First-principles data

[r2SCAN] Mg2CdZn2S5 (I-4m2): ν of the strongest IR band = 262 cm⁻¹, IIR of the strongest band = 835 km/mol, total IR intensity = 3207 km/mol, maximum polar-mode LO frequency ωLO = 416 cm⁻¹
[HSE06] Mn2GaAl(AsO4)4 (C2, No. 5): E_form = -1.7 eV/atom
[HSE06+D3(BJ)] C2H3AgClN (P21/m, No. 11): calculated minimum direct band gap = 4.517 eV
[r2SCAN+rVV10] AgSbH2Cl8 (C2/m, No. 12): stiffness coefficient c46 = -0.2 GPa